{"compound": "SrO2", "space_group": "Pnma", "method": "r2SCAN", "highest polar longitudinal frequency [cm-1]": 884}
{"compound": "Ag2HgSI2", "space_group": "Cmc21", "method": "r2SCAN and r2SCAN+rVV10", "highest polar longitudinal frequency [cm-1]": 355}
{"compound": "Fe3(BO3)2", "space_group": "Pnnm", "method": "r2SCAN+U and HSE06", "highest polar longitudinal frequency [cm-1]": 1402}
{"compound": "Mg4As2O", "space_group": "No. 139", "method": "r2SCAN", "highest polar longitudinal frequency [cm-1]": 560}
{"compound": "ramsdellite-type titanium dioxide", "method": "r2SCAN", "highest polar longitudinal frequency [cm-1]": 862}
{"compound": "BaGe2As2", "space_group": "P42mc", "method": "r2SCAN and r2SCAN+rVV10", "highest polar longitudinal frequency [cm-1]": 272}
{"compound": "Ba3W2O9 (barium tungsten oxide)", "space_group": "No. 167", "method": "r2SCAN", "highest polar longitudinal frequency [cm-1]": 854}
{"compound": "1T-platinum disulfide", "method": "r2SCAN and r2SCAN+rVV10", "highest polar longitudinal frequency [cm-1]": 328}
{"compound": "h-BN", "space_group": "P63/mmc", "method": "r2SCAN and r2SCAN+rVV10", "highest polar longitudinal frequency [cm-1]": 1620, "experimental value": "BN (zincblende, F-43m): zone-centre LO phonon 161.6 meV (single crystal, 300 K, 633 nm laser light)"}
{"compound": "GaPSe3S", "space_group": "No. 1", "method": "r2SCAN and r2SCAN+rVV10", "highest polar longitudinal frequency [cm-1]": 531}
{"compound": "Sr(VO)2(PO4)2", "space_group": "No. 43", "method": "r2SCAN+U and HSE06", "highest polar longitudinal frequency [cm-1]": 1145}
{"compound": "Mg3AsN", "space_group": "No. 127", "method": "r2SCAN", "highest polar longitudinal frequency [cm-1]": 624}